- Ba2RhIr (space group Amm2): r2SCAN unscreened Drude plasma energy 2.88 eV, unscreened plasma energy (minimum over polarisation directions) 2.04 eV, lowest plasmon excitation energy 9.07 eV, solar absorptance at zero transmittance 56 %, daylight transmittance of a 10 nm film 28 %, spectral extent of optical hyperbolicity 0.00 eV
- rhombohedral CaUO4, Na_Ca: the study of a defect in HSE06 (on r2SCAN's structures) HSE06 donor ionization energy 2.53 eV, E_A − E_VBM of the defect (HSE06) 1.27 eV, HSE06-calculated depth ΔE of the deepest defect level from the closer of E_c and E_v 1.27 eV
- In3P2 (space group R-3m): r2SCAN+rVV10 V/N 25.2 Å3/atom
- Mg4PdAg5 (space group C2/m): r2SCAN electric field gradient (EFG) V_zz at palladium nuclei -5.77 ×10²¹ V/m², (V_xx − V_yy)/V_zz at the Pd site 0.08, Pd NQCC (absolute value) 92.0 MHz, maximum palladium nuclear quadrupole resonance (NQR) frequency 27.6 MHz